DFT results

- VSnSSe3 (Pm), two-dimensional crystal, layer count 2: rVV10 (remark: doubtful: the cells may differ in a second way, such as a distortion that only some of them made, so their differences needn't come from the stated change) energy of cleavage 0.44 J/m²
- Ba3Ag2S4 (C2/m): r²SCAN+rVV10 ΔEf -1.67 eV/atom
- Cr(110) on CaO(110) (rock salt structure): r²SCAN+rVV10 with HSE06 band edges Schottky barrier to the conduction band 1.51 eV
- Rb2AgCuCl4 (Fddd): r²SCAN+rVV10 3p-projected electron count per Cl site in the occupied bands 5.7, VBM-referenced center of mass of the occupied Cl 3p partial DOS -3.51 eV
- stannite-type CuZn2GaSe4: r²SCAN+SOC (remark: The undoped crystal's own electrons and holes change the coefficient by 10 μV/K or more up to 10¹⁸ per cm³ at 900 K, and the second set's often at heavier doping and lower temperature too. Those values hang on the gap, and on giving electrons and holes the same relaxation time. r2SCAN usually makes a gap too narrow. HSE06 gives these bands a gap of 1.73 eV) intrinsic Seebeck coefficient at 600 K -654 μV K⁻¹, intrinsic Seebeck coefficient at 900 K -432 μV K⁻¹
- Cs3UF8 (P6_3mc): r²SCAN+U shifted to the HSE06 gap absorption threshold for vertical transitions at α = 1 μm⁻¹ 3.83 eV, calculated absorption onset energy minus bandgap 0.02 eV, absorption threshold for vertical transitions at α = 10 μm⁻¹ 6.21 eV, absorption coefficient at 589 nm from direct transitions 0.00 per μm, ideal solar conversion efficiency of a 0.5 micron thick PV cell without phonon-assisted absorption 0.1 %
- rock-salt SrS (Fm-3m), at 300 K: r²SCAN+rVV10 frequency at which the normalised accumulated lattice thermal conductivity for 100 nm crystallites reaches 50% 95 1/cm, frequency at which the normalised accumulated lattice thermal conductivity for 100 nm crystallites reaches 90% 152 1/cm
- SnSi3Ge4 (P3m1): DFT-LDA calculated band-gap energy 0.00 eV
- Ag2ScAlO4 (P2/m), 3/3 superlattice: GGA-PBEsol electron effective mass m* 0.53 m_0
- (010) CuHg2InS4 surface (Pmn2_1): r2SCAN meta-GGA specific surface energy 0.25 J/m²
- Sr2Pt2Bi (C2/c): r²SCAN+rVV10 average Bader volume per Sr atom 18.8 Å³, average Bader volume per Pt atom 28.6 Å³, average Bader volume per Bi atom 31.9 Å³
- K5AgO2Te (P4/mmm): AK13 average electronic part of the relative permittivity 2.753, mean long-wavelength refractive index 1.659
- CdSn4Se4Te (Imm2), keeping the CdZn4Se4Te lattice: r2SCAN meta-GGA lowest Γ-point phonon frequency excluding acoustic modes (imaginary reported as negative) -121.6 1/cm
- Ti3NiPd3As4 (Pm): r2SCAN meta-GGA titanium 3d density of states at the Fermi energy per eV per titanium atom 0.38, nickel 3d density of states at the Fermi energy per eV per nickel atom 0.19, palladium 4d density of states at the Fermi energy per eV per palladium atom 0.080, arsenic 4s density of states at the Fermi energy per eV per arsenic atom 0.004, arsenic 4p density of states at the Fermi energy per eV per arsenic atom 0.073
- K3PtH5 (P4/mbm): r2SCAN meta-GGA convex hull distance ΔE_hull 4 meV atom⁻¹, energy of cohesion 2.65 eV/atom, mass density 3.41 g/cm3, energy of formation including the spin-orbit interaction -0.436 eV/atom
- PtSeS/HfSeS heterobilayer: r²SCAN+rVV10 with HSE06 band edges ΔEc (PtSeS relative to HfSeS) 0.129 eV